formula  symmetry  case  theory  remark  WF [eV]
D022 TiAl3  -  (110) facet  r2SCAN  -  4.2
L12 Co3Pt  -  (111) facet  r2SCAN  -  5.0
ordered Hf1.5Zr1.5In  Pmmm, #47  (010) facet, top layer Hf2Zr2, then HfZrIn2  r2SCAN  -  4.0
ordered HgTe0.8Se0.2  R3m, #160  (0001) facet, top layer Te, then Hg, Te, Hg, Te, Hg and Te  r2SCAN+rVV10  -  6.0
ScNbSi  P4/nmm, #129  (100) facet, 9.6-Å-thick slab  r2SCAN  -  3.7
CaHfIr  P4/nmm, #129  (001) facet  r2SCAN  -  2.6
Hf7Zr3  Immm  (100) surface, 9.6 Å film  HSEsol  -  4.3
Mn2FeGe3  Cmmm  (110) surface, ending in Ge over MnFe  r2SCAN  -  4.4
Y2Ru4IrB4  Fmmm, #69  (010) facet, top layer 2 B, then 4 Ru  r2SCAN  -  5.3
K2NdP2S7  P21/c, #14  (10-3) facet, top layer KS (out of K4S8), then half a plane of S, PS, Nd, P, half a plane of S, K3S7 (out of K4S8) and 2 S  r2SCAN+rVV10  -  4.1
InAsS3  -  neutral arsenic-on-sulfur antisite defect (next to 2 As and 1 In) in a sheet, 20 atoms/cell  PBEsol  doubtful  5.6
Ru2Rh3Pt4  C2/m, #12  (100) facet, 21.8-Å-thick slab  BEEF-vdW  -  5.3
YCuP  -  thin film exposing the (11-20) face, thickness t ≈ 8 Å (ordered-cell indices)  TASK  -  3.6
SrLaCu2Sb2  P-3m1, #164  (11-20) facet, 8.8-Å-thick slab  HSE06  -  3.2
Ho2Ni2Al  Immm, #71  (001) facet, without spin polarization  r2SCAN  -  2.4
Ti3Ag  P4/nmm, #129  (100) facet, 7.2-Å-thick slab  HSE03  doubtful: the cells may differ in a second way, such as a distortion that only some of them made, so their differences needn't come from the stated change  3.5